According to r²SCAN, LuSc3O6 (R-3m) has a unit cell volume (hexagonal axes, 30 atoms) of 359.7 Å³.
At the HSEsol+SOC level, Ga₂InNSbAs (Cm, No. 8) shows a unit-cell volume (Z = 2) of 252.1 Å³.
At the LDA level, Zn₄Se₃S (Pm3̄m, No. 221) shows a unit cell volume of 138.5 Å³ and a number of atoms in the cell of 8.
According to PBEsol, Co₆Li₂CdSi₃ (Cmmm, No. 65) has a unit cell volume (Z = 2) of 268.7 Å³.
At the PBEsol level, In4Sn4BiSb3 (P3m1) shows a unit cell volume of 345.5 Å³ and a number of atoms in the cell of 12.
According to PET-OMat-S (machine-learned potential), LuAu₂In₂ (I4/mmm, No. 139) has a unit-cell volume of 227.9 Å³ and a number of atoms in the cell of 10.
At the r²SCAN level, CoPdSi₄ (R3̄m, No. 166) shows a unit-cell volume (hexagonal axes, Z = 3) of 252.6 Å³ and a volume per atom of 14.04 Å³.
At the MS2 level, fcc ScH₂ shows a unit cell volume (Z = 4) of 108.1 Å³.
According to HSE06, YPdCdGe2 (I-4m2) has a unit-cell volume (10 atoms) of 194.4 Å³.
According to HSE06, FrScTe₂ (P6₃/mmc, No. 194) has a volume of the conventional unit cell of 294.2 Å³ and a number of atoms in the cell of 8.
At the r2SCAN+rVV10 level, AlAsSe₄ (C2/c, No. 15) shows a unit-cell volume (Z = 4) of 696.2 Å³.
According to WC, Ag2Se (Pn-3m) has a conventional cell volume (Z = 2) of 176.2 Å³ and a volume per atom of 29.37 Å³.
At the HSE06 level, Ga₂Hf₂O₇ (C2/m, No. 12) shows a unit cell volume (Z = 2) of 275.4 Å³ and a volume per atom of 12.52 Å³.
At the r2SCAN+SOC level, Hf₂PdSi₂ (Immm, No. 71) shows a unit cell volume of 164.5 Å³, a number of formula units Z of 2 and a volume per atom of 16.45 Å³.
According to r²SCAN, GaAl₂N₃ (Cmc2₁, No. 36) has a unit-cell volume of 257.4 Å³, a number of formula units Z of 4 and a volume per atom of 10.72 Å³.
At the r²SCAN level, Ba₁₂PdAu₆ (R3̄, No. 148) shows a volume of the unit cell (hexagonal axes) of 2485 Å³ and a number of formula units Z of 3.
At the r²SCAN level, Sc₄In₂O₉ (P3̄c1, No. 165) shows a volume of the unit cell (Z = 2) of 361.5 Å³.
At the PBEsol level, TaMn4Rh (F-43m) shows a unit cell volume (Z = 4) of 288.6 Å³ and a volume per atom of 12.02 Å³.
According to r²SCAN, SrNi₄B₄ (P4₂/n, No. 86) has a cell volume V (18 atoms) of 194.8 Å³.
At the PBE+U level, Sr3RuCrO7 (Amm2) shows a conventional cell volume of 318.7 Å³ and a number of formula units Z of 2.
At the PBEsol level, PbWO₄ (Cmcm, No. 63) shows a volume of the conventional unit cell of 334.0 Å³ and a number of atoms in the cell of 24.
At the PBEsol level, Sr₂LuAsO₆ (Fm3̄m, No. 225) shows a cell volume V of 506.2 Å³, a number of formula units Z of 4 and a volume per atom of 12.65 Å³.
At the MACE-MPA-0 (machine-learned potential) level, Hf2Ir2Zn (P4/mbm) shows a cell volume of 179.5 Å³ and a number of formula units Z of 2.
According to HSE06, Sc₄CoCu₃ (P4/mmm, No. 123) has a unit cell volume of 137.6 Å³ and a number of formula units Z of 1.
At the HSE06 level, ScAg₂Ga₂ (I4/mmm, No. 139) shows a unit cell volume (Z = 2) of 187.4 Å³.
At the vdW-DF-cx level, NbHfB₂ (Amm2, No. 38) shows a cell volume V of 95.99 Å³, a number of formula units Z of 2 and a volume per atom of 12.00 Å³.
At the r2SCAN+U level, Mg2Ni3O5 (P21/m) shows a cell volume V (Z = 8) of 737.6 Å³ and a volume per atom of 9.220 Å³.
At the PBEsol level, Hf2Ge (I4/mcm) shows a unit-cell volume of 224.8 Å³, a number of atoms in the cell of 12 and a volume per atom of 18.73 Å³.
According to vdW-DF2, Sb₂OSe₂ (Cmc2₁, No. 36) has a volume of the unit cell (Z = 4) of 544.4 Å³ and a volume per atom of 27.22 Å³.
According to r2SCANh, In2HfWO8 (P1) has a cell volume of 142.2 Å³ and a number of atoms in the cell of 12.
According to r²SCAN, Fe₇Co₈In (Pm3̄m, No. 221) has a conventional cell volume of 189.9 Å³ and a number of atoms in the cell of 16.
At the r²SCAN level, KNaSr4Ti4Ta2N12 (P4/nmm) shows a conventional cell volume of 720.5 Å³ and a number of atoms in the cell of 48.